Calculations on Y2NBr2Cl in C2/m (at 600 K) with r2SCAN+rVV10 yield a cubic-to-harmonic force ratio in percent at classical thermal displacements of 23, a percentage of the inverse lifetime of heat-carrying phonons due to four-phonon collisions of 10 and a percentage of κ_lat carried by phonon coherences of 10.
Calculations on Ge4Se3S in P-1 (at 600 K) with r2SCAN+rVV10 yield a cubic-to-harmonic force ratio in percent at classical thermal displacements of 27, a percentage of the inverse lifetime of heat-carrying phonons due to four-phonon collisions of 16 and a percentage of κ_lat carried by phonon coherences of 9.
Calculations on La2 O4 Sr1 in Pnma, orthorhombic (at 300 K) with r2SCAN meta-GGA yield a cubic-to-harmonic force ratio in percent at classical thermal displacements of 15, a percentage of the inverse lifetime of heat-carrying phonons due to four-phonon collisions of 13 and a percentage of κ_lat carried by phonon coherences of 31.
Calculations on O4 Pd1 S1 in P42/m, tetragonal (at 600 K) with r2SCAN meta-GGA yield a cubic-to-harmonic force ratio in percent at classical thermal displacements of 19, a percentage of the inverse lifetime of heat-carrying phonons due to four-phonon collisions of 23 and a percentage of κ_lat carried by phonon coherences of 5.
Calculations on In1 La1 O3 in P21/m, monoclinic (at 300 K) with r2SCAN meta-GGA yield a cubic-to-harmonic force ratio in percent at classical thermal displacements of 17, a percentage of the inverse lifetime of heat-carrying phonons due to four-phonon collisions of 5 and a percentage of κ_lat carried by phonon coherences of 5.
With r2SCAN meta-GGA, we obtain for Cs4Pa3O10 in I4/mmm (at 300 K) a cubic-to-harmonic force ratio in percent at classical thermal displacements of 20, a percentage of the inverse lifetime of heat-carrying phonons due to four-phonon collisions of 6 and a percentage of κ_lat carried by phonon coherences of 8.
Calculations on Ge2 La6 Mn1 S14 in P3, trigonal (at 600 K) with r2SCAN meta-GGA yield a cubic-to-harmonic force ratio in percent at classical thermal displacements of 24, a percentage of the inverse lifetime of heat-carrying phonons due to four-phonon collisions of 8 and a percentage of κ_lat carried by phonon coherences of 26.
With r2SCAN meta-GGA, we obtain for C1 O7 Si1 Y2 in P-1, triclinic (at 600 K) a cubic-to-harmonic force ratio in percent at classical thermal displacements of 18, a percentage of the inverse lifetime of heat-carrying phonons due to four-phonon collisions of 14 and a percentage of κ_lat carried by phonon coherences of 22.
Calculations on In1 Rb1 S2 in I4/mcm, tetragonal (at 300 K) with r2SCAN+rVV10 yield a cubic-to-harmonic force ratio in percent at classical thermal displacements of 21, a percentage of the inverse lifetime of heat-carrying phonons due to four-phonon collisions of 12 and a percentage of κ_lat carried by phonon coherences of 3.
Calculations on Al4 S7 Sr1 in Pmn21, orthorhombic (at 300 K) with r2SCAN meta-GGA yield a cubic-to-harmonic force ratio in percent at classical thermal displacements of 17, a percentage of the inverse lifetime of heat-carrying phonons due to four-phonon collisions of 15 and a percentage of κ_lat carried by phonon coherences of 25.
Calculations on In1 O7 P2 Rb1 in P21/c, monoclinic (at 300 K) with r2SCAN meta-GGA yield a cubic-to-harmonic force ratio in percent at classical thermal displacements of 13.
With r2SCAN meta-GGA, we obtain for euclase (BeAlSiO4(OH)) (at 300 K) a cubic-to-harmonic force ratio in percent at classical thermal displacements of 12.
With r2SCAN meta-GGA, we obtain for B2 Ca1 O6 Ti1 in R-3, rhombohedral (at 300 K) a cubic-to-harmonic force ratio in percent at classical thermal displacements of 14, a percentage of the inverse lifetime of heat-carrying phonons due to four-phonon collisions of 5 and a percentage of κ_lat carried by phonon coherences of 4.
With r2SCAN meta-GGA, we obtain for LiH2PO3 in Pna21 (at 300 K) a cubic-to-harmonic force ratio in percent at classical thermal displacements of 16.
Calculations on ordered Ba0.2Ca0.8Se in C2/m, monoclinic (at 600 K) with r2SCAN+rVV10 yield a cubic-to-harmonic force ratio in percent at classical thermal displacements of 25, a percentage of the inverse lifetime of heat-carrying phonons due to four-phonon collisions of 13 and a percentage of κ_lat carried by phonon coherences of 11.
With r2SCAN+U, we obtain for MgMnF4 in P21/c (at 300 K) a cubic-to-harmonic force ratio in percent at classical thermal displacements of 21, a percentage of the inverse lifetime of heat-carrying phonons due to four-phonon collisions of 11 and a percentage of κ_lat carried by phonon coherences of 9.